First-principles data

r2SCAN meta-GGA gives AlPO4 (space group I-4) a volume of the unit cell (Z = 10) of 1196 Å³ and a volume per atom of 19.94 Å³.
r2SCAN meta-GGA gives CuRhSm2 (space group P2_1/m, No. 11) a volume of the unit cell of 178.1 Å³ and a number of formula units Z of 2.